First-principles data

## CaMnTe2 (P-3m1)
r2SCAN+rVV10 shifted to the HSE06 gap results
long-wavelength limit of the optical refractive index n_∞: 2.79
electronic contribution to the dielectric constant: 7.79
refractive index at 589 nm: 3.18
Δn(λ → ∞): 0.011
birefringence Δn at 589 nm: 0.017
direct optical absorption onset E_onset at 1 μm⁻¹: 2.36 eV